DFT results

Sc<sub>2</sub>RuGe<sub>2</sub> (#12) was studied in r²SCAN, where its ε<sub>2</sub> at 0.5 eV excluding the intraband (Drude) term equals 30, its ε<sub>2</sub> at 0.75 eV excluding the intraband (Drude) term equals 35, its ε<sub>2</sub> at 1 eV excluding the intraband (Drude) term equals 30, its ε<sub>2</sub> at 1.25 eV excluding the intraband (Drude) term equals 25, its ε<sub>2</sub> at 1.5 eV excluding the intraband (Drude) term equals 21 and its ε<sub>2</sub> at 2 eV excluding the intraband (Drude) term equals 16. Te<sub>3</sub>SeO<sub>8</sub> (#5) was studied in HSE, where its calculated VBM–CBM gap equals 4.13 eV. Within r2SCAN+SOC, the (11-20) surface of Ti2PBi (P63/mmc) (7.3 Å film) is found to have a density of electronic states g(E) within roughly 0.2 eV on either side of the Fermi level of 0.680 states/eV per atom. Within r²SCAN, Ba<sub>2</sub>Ag<sub>5</sub>Ga<sub>3</sub> (#115) is found to have an abs. cross section per particle volume (small sphere in water, 400–700 nm) of 26 μm²/μm³ and an abs. cross section per particle volume (small sphere in water, 700–1350 nm) of 4.6 μm²/μm³. ReNCl<sub>4</sub> (#79) (under 6 GPa) was studied in rVV10 (remark: without LO-TO splitting), where its ω<sub>max</sub>(Γ) equals 971 1/cm. Au (111) on a SiO<sub>2</sub> (100) (rutile structure) substrate was studied in r2SCAN+rVV10, where its interlayer distance at the interface equals 3.04 Å. La<sub>2</sub>Hf<sub>2</sub>O<sub>7</sub> (110) [Fd-3m] on top of Rh<sub>2</sub>O<sub>3</sub> (010) [Pbcn] was studied in r2SCAN+rVV10, where its W<sub>sep</sub> equals 1.40 J/m², its shortest film–substrate distance equals 2.00 Å and its interface dipole (ID) equals -0.87 eV. ordered Mg<sub>0.5</sub>Zn<sub>2.5</sub>Au (#71) was studied in r²SCAN, where its spectral width of the indefinite-permittivity range equals 0.00 eV and its average interband dielectric loss factor ε″ over the 800–2500 nm band equals 42. Fe<sub>3</sub>Al (#166) was studied in r²SCAN, where its maximum ρλ over the transport axes equals 12.5 ×10⁻¹⁶ Ω m² and its transport spin polarization equals 51 %. Within r²SCAN, the neutral Ga<sub>Ge</sub> defect in GaGe<sub>2</sub>Sb (#122) (32-atom supercell, referenced to the pure elements) is found to have a formation energy E<sub>f</sub> of 0.02 eV. Li2CeMoF8 (P-1) was studied in r2SCAN+U shifted to the HSE06 gap, where its refractive index in the long-wavelength limit equals 1.51, its electronic dielectric constant equals 2.27, its refractive index at 589 nm equals 1.52, its birefringence in the long-wavelength limit equals 0.043, its Δn at 589 nm equals 0.045 and its Abbe's number equals 88. Within r²SCAN, Ag<sub>6</sub>ZnF<sub>8</sub> (#148) is found to have a distance to the convex hull of 16 meV/atom, a cohesive energy (E<sub>coh</sub>) of 3.15 eV atom⁻¹ and a D<sub>calc</sub> of 6.99 g/cc. Within r2SCAN+rVV10, a-Hf<sub>0.73</sub>Ta<sub>0.27</sub>O<sub>x</sub> (remark: a learned potential made the glass) is found to have a material density of 9.164 g/cc, a Young's modulus of 141.488 GPa, a ⟨CN_cation⟩ of 6.388, a mean bond length ⟨d⟩ of 2.079 Å and an energy of formation from the elements of -3.523 eV atom⁻¹. Within r2SCAN with HSE06 band edges, NiGe on Si(110) is found to have a Schottky barrier to the conduction band of 0.57 eV and a Schottky barrier to the valence band of 0.55 eV. LiCuZrSe<sub>3</sub> (#11) was studied in r²SCAN, where its Cu quadrupolar coupling magnitude equals 8.72 MHz, its highest-frequency Cu NQR line equals 4.42 MHz, its V<sub>zz</sub> at the Zr nucleus equals 2.19 ×10²¹ V/m², its asymmetry parameter of the electric field gradient at Zr equals 0.64, its Zr quadrupolar coupling magnitude equals 9.32 MHz and its highest-frequency Zr NQR line equals 2.62 MHz. The Nd<sub>Zr</sub> defect in 1T-ZrS<sub>2</sub> was studied in HSE (remark: 4f levels left out), where its (1-/3+) CTL above the VBM equals 0.34 eV and its (1-/3+) CTL below the CBM equals 1.38 eV. HfV<sub>3</sub>C<sub>2</sub>As<sub>2</sub> (#156) was studied in r²SCAN, where its plasma frequency equals 3.01 eV, its Fermi velocity v<sub>F</sub> (rms) equals 3.82 ×10⁵ m/s, its ρ<sub>0λ</sub> product equals 21.8 ×10⁻¹⁶ Ω m², its smallest intraband plasma frequency equals 2.99 eV, its largest intraband plasma frequency equals 3.03 eV and its ρλ along the most favorable axis equals 21.5 ×10⁻¹⁶ Ω m². cubic Laves phase SrPd<sub>2</sub> (#227) was studied in r²SCAN, where its ε<sub>2</sub> at 3 eV excluding the intraband (Drude) term equals 9.8 and its ε<sub>2</sub> at 5 eV excluding the intraband (Drude) term equals 5.5. Within GGA-PBEsol, Sc<sub>6</sub>CrIr<sub>5</sub> (#71) (under 6 GPa) is found to have a calculated VBM–CBM gap of 0.00 eV. In on Cd's site in MgCd2S3 (Imm2) was studied in r2SCAN with HSE06 band edges (remark: further charges may be stable), where its no. of unpaired electrons for defect charge +1 equals 0.00 and its no. of unpaired electrons for defect charge 0 equals 1. Within r²SCAN, BaPt2SnSb (P21/m) is found to have a mean Bader effective charge Q<sub>B</sub> of Ba of 1.32 e, a mean Bader effective charge Q<sub>B</sub> of Pt of -1.08 e, a mean Bader effective charge Q<sub>B</sub> of Sn of 0.57 e and a mean Bader effective charge Q<sub>B</sub> of Sb of 0.27 e. Cs2NaYCl6 (Fm-3m) was studied in r2SCAN+rVV10, where its m<sub>e</sub>* (DOS) equals 4.0 m_e, its effective density of states at the conduction band edge at 300 K equals 2e+20 cm^-3, its energy separation between the two lowest conduction bands equals 0.00 eV, its effective mass (holes) equals 2.4 m_e, its m<sub>h</sub>* (DOS) equals 8.8 m_e and its effective density of states at the valence band edge at 300 K equals 6.6e+20 cm^-3. Within r2SCAN+rVV10, a (100)-oriented YZr<sub>2</sub>NbFe<sub>8</sub> surface (#115) is found to have a surface formation energy of 2.51 J/m². Within r²SCAN, BaMgGe (#129) is found to have an enthalpy of formation of -0.63 eV atom⁻¹.